| Compound | Symmetry | Case | Functional | Remark | Result |
|---|---|---|---|---|---|
| SiO₂ (001) (P4₁2₁2)/fcc Ni (100) | - | - | r2SCAN+rVV10 | an idealized interface; this method failed its lab check | inverse interface capacitance (electronic response only) -3.1 m²/F; added EOT (electronic response only) -1.1 Å |
| Ba1 Ca1 Te3 Zn1 | Cmcm | - | r2SCAN+rVV10 | - | electron effective mass along a 0.20 m0; electron m* (∥ b) 0.66 m0; c-axis electron effective mass 0.76 m0 |
| Be1 Cd1 S4 Zn2 | P3m1 | constrained to the MgBeZn₂S₄ lattice | DFT-PBEsol | without LO-TO splitting | highest optical phonon frequency at Γ 600 1/cm |
| Al1 N1 O1 Zn1 | Pca2₁ | - | r2SCANh | - | static relative permittivity 8.4 |
| indium gallium zinc oxide | R3m | fluorine interstitial (Fᵢ), growth conditions giving the lowest defect formation energy | r2SCAN with HSE06 band edges | further charges may be stable | E_form (EF at midgap) 2.81 eV |
| Fe1 Si7 Zr16 | I422 | - | DFT (r2SCAN) | - | magnetic moment per atom 0.05 μB per atom |
| Bi3 Mn2 | - | (0001) surface slab, roughly 9 angstroms thick | AM05 | - | work function Φ 3.47 eV |
| Al9 Pt1 Sr1 | P6₃/mmc | - | DFT (r2SCAN) | - | average Bader volume of Sr 19.8 Å³; average Bader volume of Pt 38.2 Å³; average Bader volume of Al 16.5 Å³ |
| HfTi2Pd4As4 | Pm | holes | HSE06 + spin-orbit coupling | - | (PF/τ)_max (300 K) 2.7 ×10¹⁰ W/(m K² s); (PF/τ)_max (600 K) 5.8 ×10¹⁰ W/(m K² s); (PF/τ)_max (900 K) 8.3 ×10¹⁰ W/(m K² s) |
| Cr1 Li1 S2 | P3̄m1 | T = 300 K | DFT (r2SCAN) | - | grain-interior phonon thermal conductivity parallel to a at 100 nm grain size 10 W/(m K); lattice thermal conductivity along the b axis within a single 100 nm grain 10 W/(m K); c-axis lattice thermal conductivity of a single 100 nm grain 2.0 W/(m K) |
| wolframite NiWO₄ (010)/tetragonal TeO₂ (101) | - | - | r2SCAN+rVV10 | - | work per unit area to separate the interface into two free surfaces 0.687 J m-2; d_min (film–substrate) 2.12 Å; interface dipole potential 0.572 eV |
| B2 Rh3 Y1 | P6/mmm | sulfur at the boron position (SB), 1 of 12 replaced | DFT (r2SCAN) | - | energy of substitution 0.00 eV |
| Fe1 Zn5 Zr6 | Immm | - | DFT (r2SCAN) | - | Drude plasma energy ħΩ_p 2.27 eV; Fermi velocity vF (rms) 2.38 ×10⁵ m/s; figure of merit ρ0λ 24.7 ×10⁻¹⁶ Ω m²; minimum plasma frequency 2.13 eV; plasma frequency along the direction where it is highest 2.44 eV; electrical resistivity times electron mean free path (ρ·λ) for transport along the best axis 21.4 ×10⁻¹⁶ Ω m² |
| Ag2 Al1 Ba1 F8 | P1̄ | - | DFT (r2SCAN) | - | magnetic moment per atom 0.08 μB per atom |
| Al4 Mn1 Ni5 | P4/mmm | - | PET-OMat-S (machine-learned potential) | - | formation enthalpy -0.54 eV atom⁻¹ |
| RuPdNi2 | P4/mmm | - | DFT (LDA) | - | formation enthalpy 0.20 eV atom⁻¹ |
| Ba5 Si4 | C2/m | - | DFT (r2SCAN) | - | resistivity × MFP, worst axis 164 ×10⁻¹⁶ Ω m² |
| Cd1 Cs1 F7 Hf1 | Cmcm | - | DFT (r2SCAN) | - | principal component of the electric field gradient at the cesium site -8.38 ×10²¹ V/m²; ηQ(Cs) 0.79; absolute value of eQV_zz/h at the cesium nucleus 0.695 MHz; highest NQR transition frequency for Cs 0.139 MHz; principal component of the electric field gradient at the cadmium site -6.58 ×10²¹ V/m²; ηQ(Cd) 0.50 |
| Ca2 Pt3 Si4 Ta1 | P4̄m2 | - | DFT (r2SCAN) | - | average Ca Bader charge 1.43 e; average Ta Bader charge 1.12 e; average Pt Bader charge -1.89 e; average Si Bader charge 0.42 e |
| VRuPt2 | Pmmn | - | DFT (r2SCAN) | - | m(V) -0.76 μB; m(Ru) 1.04 μB; m(Pt) 0.22 μB |
| barium hexafluorohafnate | Fm3̄m | - | r2SCAN shifted to the HSE06 gap | - | RI (long-wavelength limit) 1.36; ε_inf 1.84; real refractive index (589 nm) 1.36; Abbe number 84; photon energy at which the direct absorption coefficient reaches 1 μm⁻¹ 9.46 eV; computed absorption onset energy minus bandgap 0.34 eV |
| Al2 Ga1 Rh1 | Cmcm | - | DFT (r2SCAN) | - | density of states at the Fermi level 0.28 per eV per atom |
| Cr1 Na3 Rh2 Se6 | C2/m | - | DFT (r2SCAN) | - | average electron effective mass 0.56 m0 |
| S3 Se1 Sn2 | Cm | - | r2SCAN+rVV10 and r2SCAN | - | second-order elastic constant C46 -15.1 GPa |